When Pd4InSn2Sb [Pmm2, no. 25] is calculated with PET-OMat-S (machine-learned potential), the softest optical mode frequency at q = 0 (negative if unstable) is 31.23 cm⁻¹.
When MgInGa4S8 [F-43m, no. 216] is calculated with MACE-MPA-0 (machine-learned potential), the softest optical mode frequency at q = 0 (negative if unstable) is 58.98 cm⁻¹.